First-principles data

When Ag1 Al1 Mg2 Se4 [I-42m] is calculated with r2SCAN+rVV10, the heat capacity C_v at 50 K is 66.4 J/(mol K), the heat capacity C_v at 100 K is 119.2 J/(mol K), the heat capacity C_v at 200 K is 168.0 J/(mol K), the heat capacity C_v at 298 K is 183.2 J/(mol K), the heat capacity C_v at 600 K is 195.2 J/(mol K) and the heat capacity C_v at 1000 K is 197.6 J/(mol K).
When Ga2O3 [P63/mmc] is calculated with r²SCAN, the heat capacity C_v at 50 K is 11.0 J/(mol K), the heat capacity C_v at 100 K is 35.5 J/(mol K), the heat capacity C_v at 200 K is 72.5 J/(mol K), the heat capacity C_v at 298 K is 93.0 J/(mol K), the heat capacity C_v at 600 K is 114.5 J/(mol K) and the heat capacity C_v at 1000 K is 121.0 J/(mol K). In experiments on Ga2O3 (β, C2/m), the heat capacity is 22 cal/(mol K) (298 K).
When caesium permanganate (CsMnO4) [Pnma] is calculated with r²SCAN, the heat capacity C_v at 50 K is 50.4 J/(mol K), the heat capacity C_v at 100 K is 71.4 J/(mol K), the heat capacity C_v at 200 K is 95.4 J/(mol K), the heat capacity C_v at 298 K is 111.0 J/(mol K), the heat capacity C_v at 600 K is 134.4 J/(mol K) and the heat capacity C_v at 1000 K is 143.4 J/(mol K).
When Ba4 O10 Pd1 Ti2 [Cmce] is calculated with r²SCAN, the heat capacity C_v at 50 K is 80 J/(mol K), the heat capacity C_v at 100 K is 172 J/(mol K), the heat capacity C_v at 200 K is 287 J/(mol K), the heat capacity C_v at 298 K is 343 J/(mol K), the heat capacity C_v at 600 K is 400 J/(mol K) and the heat capacity C_v at 1000 K is 415 J/(mol K).
When Ir1 Mn2 S4 [P4122] is calculated with r²SCAN, the heat capacity C_v at 50 K is 30.8 J/(mol K), the heat capacity C_v at 100 K is 81.9 J/(mol K), the heat capacity C_v at 200 K is 137.2 J/(mol K), the heat capacity C_v at 298 K is 155.4 J/(mol K), the heat capacity C_v at 600 K is 169.4 J/(mol K) and the heat capacity C_v at 1000 K is 172.9 J/(mol K).
We ran r²SCAN on TbBi2O4Cl [P4/mmm] and found that its heat capacity C_v at 50 K is 48.0 J/(mol K), its heat capacity C_v at 100 K is 93.6 J/(mol K), its heat capacity C_v at 200 K is 146.4 J/(mol K), its heat capacity C_v at 298 K is 170.4 J/(mol K), its heat capacity C_v at 600 K is 191.2 J/(mol K) and its heat capacity C_v at 1000 K is 196.0 J/(mol K).
When CaFeTeO6 [P-31c] is calculated with r2SCAN+U (remark: Force constants that were fitted to randomly displaced supercells do give a clearly imaginary mode, which these waves may have missed), the heat capacity C_v at 50 K is 21.6 J/(mol K), the heat capacity C_v at 100 K is 63.0 J/(mol K), the heat capacity C_v at 200 K is 128.7 J/(mol K), the heat capacity C_v at 298 K is 166.5 J/(mol K), the heat capacity C_v at 600 K is 206.1 J/(mol K) and the heat capacity C_v at 1000 K is 217.8 J/(mol K).
When Ca1 Ga3 La1 S7 [P21] is calculated with r²SCAN, the heat capacity C_v at 50 K is 80 J/(mol K), the heat capacity C_v at 100 K is 163 J/(mol K), the heat capacity C_v at 200 K is 242 J/(mol K), the heat capacity C_v at 298 K is 270 J/(mol K), the heat capacity C_v at 600 K is 292 J/(mol K) and the heat capacity C_v at 1000 K is 296 J/(mol K).
We ran r²SCAN on Mg2CoH5 [P4/nmm] and found that its heat capacity C_v at 50 K is 9.6 J/(mol K), its heat capacity C_v at 100 K is 39.2 J/(mol K), its heat capacity C_v at 200 K is 77.6 J/(mol K), its heat capacity C_v at 298 K is 101.6 J/(mol K), its heat capacity C_v at 600 K is 146.4 J/(mol K) and its heat capacity C_v at 1000 K is 172.8 J/(mol K).
When Ba3LaIrO6 [R-3c] is calculated with r²SCAN, the heat capacity C_v at 50 K is 62 J/(mol K), the heat capacity C_v at 100 K is 130 J/(mol K), the heat capacity C_v at 200 K is 206 J/(mol K), the heat capacity C_v at 298 K is 238 J/(mol K), the heat capacity C_v at 600 K is 264 J/(mol K) and the heat capacity C_v at 1000 K is 271 J/(mol K).
When CaV2O4 [C2221] is calculated with r2SCAN+U, the heat capacity C_v at 50 K is 8.4 J/(mol K), the heat capacity C_v at 100 K is 40.6 J/(mol K), the heat capacity C_v at 200 K is 101.5 J/(mol K), the heat capacity C_v at 298 K is 133.0 J/(mol K), the heat capacity C_v at 600 K is 162.4 J/(mol K) and the heat capacity C_v at 1000 K is 170.1 J/(mol K).
When Ga2 S1 Se1 Te1 [Cc] is calculated with r2SCAN+rVV10, the heat capacity C_v at 50 K is 43.5 J/(mol K), the heat capacity C_v at 100 K is 78.5 J/(mol K), the heat capacity C_v at 200 K is 107.5 J/(mol K), the heat capacity C_v at 298 K is 116.0 J/(mol K), the heat capacity C_v at 600 K is 122.5 J/(mol K) and the heat capacity C_v at 1000 K is 124.0 J/(mol K).
We ran r²SCAN on Fe2 Mn3 Si3 [P63/mcm] and found that its heat capacity C_v at 50 K is 22.4 J/(mol K), its heat capacity C_v at 100 K is 81.6 J/(mol K), its heat capacity C_v at 200 K is 149.6 J/(mol K), its heat capacity C_v at 298 K is 173.6 J/(mol K), its heat capacity C_v at 600 K is 192.8 J/(mol K) and its heat capacity C_v at 1000 K is 196.8 J/(mol K).
When N2 Te1 Th2 [I4/mmm] is calculated with r²SCAN, the heat capacity C_v at 50 K is 39.5 J/(mol K), the heat capacity C_v at 100 K is 65.5 J/(mol K), the heat capacity C_v at 200 K is 92.5 J/(mol K), the heat capacity C_v at 298 K is 106.0 J/(mol K), the heat capacity C_v at 600 K is 119.0 J/(mol K) and the heat capacity C_v at 1000 K is 122.5 J/(mol K).
We ran r2SCAN+rVV10 on NaOH·H2O [Pbca] and found that its heat capacity C_v at 50 K is 14.4 J/(mol K), its heat capacity C_v at 100 K is 37.8 J/(mol K), its heat capacity C_v at 200 K is 64.2 J/(mol K), its heat capacity C_v at 298 K is 79.2 J/(mol K), its heat capacity C_v at 600 K is 105.0 J/(mol K) and its heat capacity C_v at 1000 K is 121.2 J/(mol K). When it is measured, the heat capacity is 21.55 cal/(mol K) for NaOH(H2O) (298.15 K).
When Cr3 Ni1 S6 [R-3] is calculated with r²SCAN, the heat capacity C_v at 50 K is 38 J/(mol K), the heat capacity C_v at 100 K is 114 J/(mol K), the heat capacity C_v at 200 K is 196 J/(mol K), the heat capacity C_v at 298 K is 223 J/(mol K), the heat capacity C_v at 600 K is 242 J/(mol K) and the heat capacity C_v at 1000 K is 247 J/(mol K).
We ran r²SCAN on Au1 S3 Sc1 Sr1 [P21/m] and found that its heat capacity C_v at 50 K is 40.2 J/(mol K), its heat capacity C_v at 100 K is 88.2 J/(mol K), its heat capacity C_v at 200 K is 127.8 J/(mol K), its heat capacity C_v at 298 K is 139.2 J/(mol K), its heat capacity C_v at 600 K is 147.0 J/(mol K) and its heat capacity C_v at 1000 K is 148.8 J/(mol K).
We ran r²SCAN on F1 Nd1 S1 [P4/nmm] and found that its heat capacity C_v at 50 K is 13.8 J/(mol K), its heat capacity C_v at 100 K is 37.8 J/(mol K), its heat capacity C_v at 200 K is 60.9 J/(mol K), its heat capacity C_v at 298 K is 68.1 J/(mol K), its heat capacity C_v at 600 K is 72.9 J/(mol K) and its heat capacity C_v at 1000 K is 74.1 J/(mol K).
When Cu1 Eu1 F1 S1 [P4/nmm] is calculated with r²SCAN, the heat capacity C_v at 50 K is 32.8 J/(mol K), the heat capacity C_v at 100 K is 62.4 J/(mol K), the heat capacity C_v at 200 K is 86.0 J/(mol K), the heat capacity C_v at 298 K is 93.2 J/(mol K), the heat capacity C_v at 600 K is 98.0 J/(mol K) and the heat capacity C_v at 1000 K is 99.2 J/(mol K).
We ran r2SCAN+rVV10 on BaAg2SiTe2Se2 [C2] and found that its heat capacity C_v at 50 K is 105.6 J/(mol K), its heat capacity C_v at 100 K is 151.2 J/(mol K), its heat capacity C_v at 200 K is 180.8 J/(mol K), its heat capacity C_v at 298 K is 189.6 J/(mol K), its heat capacity C_v at 600 K is 196.8 J/(mol K) and its heat capacity C_v at 1000 K is 198.4 J/(mol K).
When ilmenite-type ZnMnO3 is calculated with r2SCAN+U, the heat capacity C_v at 50 K is 10.0 J/(mol K), the heat capacity C_v at 100 K is 31.5 J/(mol K), the heat capacity C_v at 200 K is 69.5 J/(mol K), the heat capacity C_v at 298 K is 92.0 J/(mol K), the heat capacity C_v at 600 K is 114.5 J/(mol K) and the heat capacity C_v at 1000 K is 121.0 J/(mol K).
When HfSb [P213] is calculated with r²SCAN, the heat capacity C_v at 50 K is 19.8 J/(mol K), the heat capacity C_v at 100 K is 37.8 J/(mol K), the heat capacity C_v at 200 K is 46.4 J/(mol K), the heat capacity C_v at 298 K is 48.2 J/(mol K), the heat capacity C_v at 600 K is 49.4 J/(mol K) and the heat capacity C_v at 1000 K is 49.8 J/(mol K).
We ran r2SCAN+rVV10 on Mn1 Se4 Te1 [C2/m] and found that its heat capacity C_v at 50 K is 57.6 J/(mol K), its heat capacity C_v at 100 K is 108.6 J/(mol K), its heat capacity C_v at 200 K is 136.8 J/(mol K), its heat capacity C_v at 298 K is 143.4 J/(mol K), its heat capacity C_v at 600 K is 148.2 J/(mol K) and its heat capacity C_v at 1000 K is 148.8 J/(mol K).
We ran r²SCAN on bichromate of potash (K2Cr2O7) [C2/c] and found that its heat capacity C_v at 50 K is 66 J/(mol K), its heat capacity C_v at 100 K is 120 J/(mol K), its heat capacity C_v at 200 K is 175 J/(mol K), its heat capacity C_v at 298 K is 205 J/(mol K), its heat capacity C_v at 600 K is 248 J/(mol K) and its heat capacity C_v at 1000 K is 263 J/(mol K). In the lab, K2Cr2O7 (P-1) shows a heat capacity of 219.24 J/(mol K) (298 K).
We ran r²SCAN on laurite (ruthenium(IV) sulfide) (RuS2) and found that its heat capacity C_v at 50 K is 4.2 J/(mol K), its heat capacity C_v at 100 K is 21.9 J/(mol K), its heat capacity C_v at 200 K is 50.4 J/(mol K), its heat capacity C_v at 298 K is 61.8 J/(mol K), its heat capacity C_v at 600 K is 71.4 J/(mol K) and its heat capacity C_v at 1000 K is 73.5 J/(mol K). In the lab, it shows a heat capacity of 62.2 J/(mol K) (pyrite type, 298 K).
When Mg3 Sn1 Te4 [P2/c] is calculated with r2SCAN+rVV10, the heat capacity C_v at 50 K is 95.2 J/(mol K), the heat capacity C_v at 100 K is 156.0 J/(mol K), the heat capacity C_v at 200 K is 186.4 J/(mol K), the heat capacity C_v at 298 K is 193.6 J/(mol K), the heat capacity C_v at 600 K is 197.6 J/(mol K) and the heat capacity C_v at 1000 K is 199.2 J/(mol K).
When Ca5 Ir3 O12 [P-62m] is calculated with r²SCAN, the heat capacity C_v at 50 K is 46 J/(mol K), the heat capacity C_v at 100 K is 146 J/(mol K), the heat capacity C_v at 200 K is 306 J/(mol K), the heat capacity C_v at 298 K is 388 J/(mol K), the heat capacity C_v at 600 K is 466 J/(mol K) and the heat capacity C_v at 1000 K is 486 J/(mol K).
When claudetite II (As2O3) [P21/c] is calculated with r2SCAN+rVV10, the heat capacity C_v at 50 K is 24.5 J/(mol K), the heat capacity C_v at 100 K is 45.5 J/(mol K), the heat capacity C_v at 200 K is 76.0 J/(mol K), the heat capacity C_v at 298 K is 94.5 J/(mol K), the heat capacity C_v at 600 K is 115.0 J/(mol K) and the heat capacity C_v at 1000 K is 121.0 J/(mol K). Experiment gives As2O3 (P21/c) a heat capacity of 97 J/(mol K) (claudetite, 298 K).
We ran r²SCAN on In2IrO6 [Pnnm] and found that its heat capacity C_v at 50 K is 30.6 J/(mol K), its heat capacity C_v at 100 K is 74.7 J/(mol K), its heat capacity C_v at 200 K is 136.8 J/(mol K), its heat capacity C_v at 298 K is 171.9 J/(mol K), its heat capacity C_v at 600 K is 207.9 J/(mol K) and its heat capacity C_v at 1000 K is 217.8 J/(mol K).
When GaPO4 [C2221] is calculated with r²SCAN, the heat capacity C_v at 50 K is 19.2 J/(mol K), the heat capacity C_v at 100 K is 41.4 J/(mol K), the heat capacity C_v at 200 K is 73.8 J/(mol K), the heat capacity C_v at 298 K is 95.4 J/(mol K), the heat capacity C_v at 600 K is 127.8 J/(mol K) and the heat capacity C_v at 1000 K is 140.4 J/(mol K). Measurements on GaPO4 (alpha-quartz type, P3121) find a heat capacity of 92.4 J/(mol K) (single crystal, 298 K).
We ran r2SCAN+rVV10 on ordered InSb0.75As0.25 [P-43m] and found that its heat capacity C_v at 50 K is 22.0 J/(mol K), its heat capacity C_v at 100 K is 37.4 J/(mol K), its heat capacity C_v at 200 K is 46.0 J/(mol K), its heat capacity C_v at 298 K is 48.0 J/(mol K), its heat capacity C_v at 600 K is 49.4 J/(mol K) and its heat capacity C_v at 1000 K is 49.8 J/(mol K).
When Ca2 Li4 Mg1 N6 Si2 [C2/m] is calculated with r²SCAN, the heat capacity C_v at 50 K is 15 J/(mol K), the heat capacity C_v at 100 K is 69 J/(mol K), the heat capacity C_v at 200 K is 184 J/(mol K), the heat capacity C_v at 298 K is 256 J/(mol K), the heat capacity C_v at 600 K is 336 J/(mol K) and the heat capacity C_v at 1000 K is 360 J/(mol K).